Within r2SCAN+D3(BJ), GeSiC2 (space group R3m) (at 10 GPa) is found to have a calculated direct gap Eg,dir of 2.283 eV.
Within LDA, TaNb5Ru2 (space group #139) is found to have an electronic density of states near the Fermi level (within about 0.2 eV) of 0.639 states/eV per atom.
Within HSE06+SOC, electrons as charge carriers in Mg2HfTiN4 (space group #10) is found to have a Seebeck coefficient (1e+18 cm⁻³ doping, 900 K) of -651 uV/K, a Seebeck coefficient (1e+19 cm⁻³ doping, 900 K) of -453 uV/K, a Seebeck coefficient (1e+20 cm⁻³ doping, 900 K) of -262 uV/K and a Seebeck coefficient (1e+21 cm⁻³ doping, 900 K) of -106 uV/K.
IrGa2Si2 (space group #12) was studied in r²SCAN, where its lowest mode Grüneisen parameter among Γ-point phonons above 50 cm⁻¹ equals 0.73, its mode Grüneisen parameter of the highest-frequency zone-center phonon equals 1.72, its pressure coefficient of the highest zone-center phonon frequency equals 5.19 cm⁻¹ per GPa, its frequency of the highest optical mode at q = 0 neglecting LO–TO splitting equals 409 cm-1, its pressure derivative of the highest Raman-active phonon frequency equals 5.19 cm⁻¹ per GPa and its hydrostatic bulk modulus equals 136 GPa.
MnCo4Ni4 (space group #139) was studied in WC, where its net spin moment equals 1.36 μB per atom.
phosphorus(010) deposited on potassium hexachloroplatinate (111) was studied in r2SCAN+rVV10 with HSE06 band edges, where its valence band discontinuity ΔEv (positive if higher in P) equals 2.43 eV and its conduction band discontinuity ΔEc (positive if higher in P) equals -0.103 eV.
strontium pyroborate (001) deposited on gadolinium tantalate (001) was studied in r2SCAN+rVV10 with HSE06 band edges (remark: 4f levels left out), where its valence band discontinuity ΔEv (positive if higher in Sr2B2O5) equals -0.0419 eV and its conduction band discontinuity ΔEc (positive if higher in Sr2B2O5) equals 0.523 eV.
HfZrMn4 (space group F-43m) was studied in HSE06, where its net spin moment equals 1.82 μB per atom.
Cd3Hg2Zn3S8 (space group P3m1) was studied in optB88-vdW, where its hole effective mass mh* harmonically averaged over directions equals 0.354 mₑ.
Within r²SCAN, AlVO4 (aluminum vanadate) (space group #12) (calculated at 600 K) is found to have a phonon thermal conductivity (κph) of 7.2 W/m·K, a monoisotopic lattice thermal conductivity of 7.2 W/m·K, a lattice thermal conductivity at a grain size of 100 nm of 5.4 W/m·K, a lattice thermal diffusivity of 2.1 mm²/s, a constant-volume volumetric heat capacity ρc_v of 3.47 MJ/(m³ K) and a heat-capacity-weighted anharmonic linewidth (% of frequency) of 3.5.
Within r2SCAN+U, Zn2NiMn3O8 (space group #12) is found to have an O 2p orbital occupancy per atom of 5.2 and a centroid of the occupied O 2p PDOS (E_VBM = 0) of -4.53 eV.
Within strained cells' stresses (r2SCAN+rVV10), Ag2GaAlTe4 (space group I-4) is found to have a longitudinal elastic constant cl (input to AMSET) of 73 GPa.
Within r2SCAN shifted to the HSE06 gap, Cs2LiFeH6 (space group #164) is found to have a long-wavelength refractive index of 1.71, an optical dielectric constant of 2.94, a refractive index at a wavelength of 589 nm of 1.74, a Δn (long-wavelength limit) of 0.013, a birefringence at a wavelength of 589 nm of 0.016 and a Vd of 34.
Within r²SCAN, 121Sb Mössbauer spectroscopy of CoFeSb4O12 (space group #65) is found to have a mean isomer shift δ with respect to InSb of 7.51 mm/s.
Within r²SCAN, La2C3 (space group I-43d) is found to have an average partial charge on lanthanum by Bader partitioning of 1.51 e and an average partial charge on carbon by Bader partitioning of -1.01 e.
Within r²SCAN, MgRh6As4 (space group #187) is found to have a density of 9.37 g cm⁻³, a decomposition energy (negative if stable) of 24 meV atom⁻¹, an E_coh of 4.74 eV atom⁻¹ and a density of states at the Fermi level of 0.44 per eV per atom.